{"formula": "CuTaO3", "sg": "No. 12", "xc": "a fit to the RPA's screening (on r2SCAN's bands)", "inverse screening radius [Å⁻¹]": 1.32}
{"formula": "LiCuAlBS4", "sg": "No. 7", "xc": "a fit to the RPA's screening (on r2SCAN's bands)", "inverse screening radius [Å⁻¹]": 1.29}